Calculated properties

At the r2SCAN+rVV10 level, a neutral Pb monovacancy in PbSe4Tl2Zr in C2/c (Pb-rich) shows a defect formation enthalpy ΔH_f of 1.70 eV.
At the MACE-MPA-0+D3(BJ) (machine-learned potential) level, a neutral S self-interstitial in ordered Hf0.75Zr0.25S1.5Se0.5 in Pm (24-atom cell, from the pure elements) shows a defect formation enthalpy ΔH_f of 0.92 eV.
According to HSE06, a neutral I monovacancy in Cs2I4Te in I4/mmm (28-atom cell, from the pure elements) (remark: doubtful: it includes the strain energy of another functional's geometry) has a defect formation enthalpy ΔH_f of 1.55 eV.
According to HSE06, a neutral Al-on-Cu antisite (13-fold site) in IrAgCu2Al4 in P3m1 (32-atom cell, from the pure elements) (remark: doubtful: it includes the strain energy of another functional's geometry) has a defect formation enthalpy ΔH_f of 0.33 eV.